First-principles data

formula & space group & system & functional & result \\
\hline
strontium nickel copper phosphide (Sr$_2$NiCuP$_2$) & P-6m2, #187 & - & DFT (r2SCAN) & energy above hull 30 meV/atom; cohesive energy 4.10 eV/atom; states at Fermi level 0.30 per eV per atom; unenhanced Sommerfeld coefficient 4.26 mJ/(mol K²); density 4.91 g/cm³ \\
Ti-Ga compound TiGa$_2$ & I4$_1$/amd, #141 & - & DFT (r2SCAN) & energy above hull 0.0 meV/atom; cohesive energy 3.94 eV/atom; states at Fermi level 0.31 per eV per atom; unenhanced Sommerfeld coefficient 2.19 mJ/(mol K²); density 6.74 g/cm³ \\
scandium iron tin carbide (Sc$_2$FeSnC) & P4/mmm, #123 & - & DFT (r2SCAN) & energy above hull 60 meV/atom; cohesive energy 5.29 eV/atom; states at Fermi level 0.33 per eV per atom; unenhanced Sommerfeld coefficient 3.90 mJ/(mol K²); density 5.56 g/cm³; formation energy with spin-orbit coupling -0.569 eV/atom \\
magnesium cadmium selenide (MgCd$_3$Se$_4$) & P-43m, #215 & - & PET-OMAD-S (machine-learned potential) & mean linear thermal expansion coefficient at 300 K 3.736 10⁻⁶/K; mean Grüneisen parameter at 300 K 0.388; heat capacity at constant pressure at 300 K 190.88 J/(mol K); entropy at 298.15 K 329.20 J/(mol K) \\
cobalt silicide (Co$_3$Si) & P6$_3$/mmc, #194 & +1% uniaxial strain along [0001] & PBEsol+DMFT & electronic heat capacity coefficient γ 19.492 mJ/(mol K²) \\
calcium gold aluminum germanide (CaAuAl$_4$Ge$_2$) & R-3m, #166 & - & DFT (r2SCAN) & energy above hull 0.0 meV/atom; cohesive energy 3.94 eV/atom; states at Fermi level 0.15 per eV per atom; unenhanced Sommerfeld coefficient 2.88 mJ/(mol K²); density 5.02 g/cm³; formation energy with spin-orbit coupling -0.503 eV/atom \\
Ca2SrO3 & P-3m1 & - & DFT (PBEsol) & heat capacity at constant pressure at 300 K 132.18 J/(mol K); entropy at 298.15 K 136.44 J/(mol K); long-wavelength refractive index (mean over directions) 1.971; birefringence (extraordinary less ordinary index) 0.002 \\
vanadium tungsten nitride (VWN$_2$) & P-62m, #189 & - & PBEsol+DMFT & electronic heat capacity coefficient γ 5.836 mJ/(mol K²) \\
Ti-W-Mo-Co compound Ti$_2$WMoCo$_8$ & P3m1, #156 & - & PBEsol+DMFT & electronic heat capacity coefficient γ 79.42 mJ/(mol K²) \\
Sc-Cu-Zn compound Sc$_2$CuZn$_{16}$ & R3m, #160 & - & DFT (r2SCAN) & energy above hull 9 meV/atom; cohesive energy 2.08 eV/atom; states at Fermi level 0.28 per eV per atom; unenhanced Sommerfeld coefficient 12.5 mJ/(mol K²); density 7.11 g/cm³ \\
Ta-Mo compound Ta$_5$Mo$_2$ & C2/m, #12 & - & DFT (r2SCAN) & energy above hull 42 meV/atom; cohesive energy 7.39 eV/atom; states at Fermi level 0.87 per eV per atom; unenhanced Sommerfeld coefficient 14.28 mJ/(mol K²); density 15.06 g/cm³; formation energy with spin-orbit coupling -0.104 eV/atom \\
Sc-Ru-Zn compound Sc$_8$RuZn$_2$ & C2/m, #12 & - & DFT (r2SCAN) & energy above hull 15 meV/atom; cohesive energy 4.06 eV/atom; states at Fermi level 0.55 per eV per atom; unenhanced Sommerfeld coefficient 14.2 mJ/(mol K²); density 4.27 g/cm³ \\
Cu-Au-Ga compound Cu$_{14}$AuGa & Amm2, #38 & - & DFT (r2SCAN) & energy above hull 25 meV/atom; cohesive energy 3.81 eV/atom; states at Fermi level 0.30 per eV per atom; unenhanced Sommerfeld coefficient 11.4 mJ/(mol K²); density 9.94 g/cm³; formation energy with spin-orbit coupling -0.017 eV/atom \\
zirconium titanium antimonide (ZrTi$_2$Sb) & Cmcm, #63 & - & DFT (r2SCAN) & energy above hull 0.0 meV/atom; cohesive energy 4.98 eV/atom; states at Fermi level 0.51 per eV per atom; unenhanced Sommerfeld coefficient 4.80 mJ/(mol K²); density 6.41 g/cm³; formation energy with spin-orbit coupling -0.577 eV/atom \\
lithium vanadium boride (LiV$_2$B$_6$) & P6/mmm, #191 & - & DFT (r2SCAN) & energy above hull 33 meV/atom; cohesive energy 5.93 eV/atom; states at Fermi level 0.28 per eV per atom; unenhanced Sommerfeld coefficient 6.03 mJ/(mol K²); density 4.12 g/cm³ \\
NbO$_8$ScSi$_2$ & I-4m2, #119 & - & DFT (r2SCAN) & lowest optical phonon at the zone centre (negative if imaginary) 137.7 cm⁻¹; mean linear thermal expansion coefficient at 300 K 3.152 10⁻⁶/K; mean Grüneisen parameter at 300 K 0.825; heat capacity at constant pressure at 300 K 197.0 J/(mol K); entropy at 298.15 K 160.1 J/(mol K) \\